| Crystal | Symmetry | Theory | Result |
|---|---|---|---|
| Zr2Ni3AgAl2 | P3m1 | DFT-r2SCAN | nearest neighbours (Ni–Al) 2.44 Å; nearest neighbours (Zr–Ni) 2.57 Å; nearest neighbours (Ag–Al) 2.62 Å |
| BaCu$_{2}$GeS$_{4}$ | P3$_{1}$21 | r2SCAN + SOC | undoped conductivity over relaxation time (900 K) 0.00081 ×10¹⁸ per Ω m s |
| beta1-Mg$_{3}$In | - | DFT-r2SCAN | colour CIELAB (L*) 93; colour CIELAB (a*) -1; colour CIELAB (b*) -1; colour CIELAB (C*) 1 |
| CaAl$_{2}$O$_{4}$ | C222$_{1}$ | G₀W₀@r2SCAN | calculated excess of the least direct gap over the band gap by G0W0, before the exciton 0.02 eV |